Computed values

AuPd (space group Fd-3m, no. 227) ((2,2) superlattice) was studied in PBEsol+DMFT, where its Sommerfeld coefficient γ equals 2.498 mJ/(mol K²).

Within DFT (r2SCAN), Co8Nb3Hf (space group P3m1, no. 156) is found to have an energy above the convex hull of 43 meV/atom, a cohesive energy per atom of 5.40 eV/atom, a density of states at the Fermi level of 0.76 per eV per atom, a band-structure Sommerfeld coefficient γ_band of 21.6 mJ/(mol K²), a mass density of 9.77 g/cm^3 and a formation energy with SOC of -0.109 eV/atom.

Rh4FeHf5 (space group P4/mmm, no. 123) was studied in DFT (r2SCAN), where its energy above the convex hull equals 49 meV/atom, its cohesive energy per atom equals 6.57 eV/atom, its density of states at the Fermi level equals 0.66 per eV per atom, its band-structure Sommerfeld coefficient γ_band equals 15.5 mJ/(mol K²), its mass density equals 13.31 g/cm^3 and its formation energy with SOC equals -0.755 eV/atom.

Within r2SCAN+rVV10, ordered RuI2.5Br0.5 (space group Amm2, no. 38) is found to have an energy above the convex hull of 6 meV/atom, a cohesive energy per atom of 2.95 eV/atom, a density of states at the Fermi level of 0.15 per eV per atom, a band-structure Sommerfeld coefficient γ_band of 1.44 mJ/(mol K²), a mass density of 5.95 g/cm^3 and a formation energy with SOC of -0.176 eV/atom.

Within DFT (r2SCAN), Rh5Hf4Sc (space group P4/mmm, no. 123) is found to have an energy above the convex hull of 49 meV/atom, a cohesive energy per atom of 6.59 eV/atom, a density of states at the Fermi level of 0.83 per eV per atom, a band-structure Sommerfeld coefficient γ_band of 19.6 mJ/(mol K²), a mass density of 12.34 g/cm^3 and a formation energy with SOC of -0.927 eV/atom.

Within PBEsol+DMFT, Al4Nb2Lu (space group I4/mmm, no. 139) is found to have a Sommerfeld coefficient γ of 7.553 mJ/(mol K²).

The (11-20) face of AlCu2Co (space group R3m, no. 160) (slab thickness = 5.2 Å) was studied in PBEsol+DMFT, where its Sommerfeld coefficient γ equals 20.704 mJ/(mol K²).

BaAu2AlSn (space group P4/nmm) was studied in DFT (r2SCAN), where its energy above the convex hull equals 47 meV/atom, its cohesive energy per atom equals 3.80 eV/atom, its density of states at the Fermi level equals 0.51 per eV per atom, its band-structure Sommerfeld coefficient γ_band equals 6.05 mJ/(mol K²), its mass density equals 9.19 g/cm^3 and its formation energy with SOC equals -0.666 eV/atom.

Within r2SCAN+rVV10, Eu3AsBr3 (space group Pm-3m, no. 221) is found to have an energy above the convex hull of 4 meV/atom, a cohesive energy per atom of 4.14 eV/atom, a density of states at the Fermi level of 0.09 per eV per atom, a band-structure Sommerfeld coefficient γ_band of 1.47 mJ/(mol K²) and a mass density of 5.70 g/cm^3.

Within r2SCAN, harmonic, at constant volume, CuYTe2 (space group P2/m, no. 10) is found to have a harmonic vibrational heat capacity at 298 K calculated with r2SCAN of 97.2 J/(mol K).

Within DFT (r2SCAN), PtRh3Ni3 (space group R-3, no. 148) is found to have an energy above the convex hull of 51 meV/atom, a cohesive energy per atom of 5.14 eV/atom, a density of states at the Fermi level of 1.14 per eV per atom, a band-structure Sommerfeld coefficient γ_band of 18.76 mJ/(mol K²), a mass density of 12.56 g/cm^3 and a formation energy with SOC of -0.001 eV/atom.

Within DFT (r2SCAN), NpU2Na3S6 (space group C2/m, no. 12) is found to have an energy above the convex hull of 1 meV/atom, a cohesive energy per atom of 4.83 eV/atom, a density of states at the Fermi level of 0.09 per eV per atom, a band-structure Sommerfeld coefficient γ_band of 2.4 mJ/(mol K²), a mass density of 5.65 g/cm^3 and a formation energy with SOC of -1.784 eV/atom.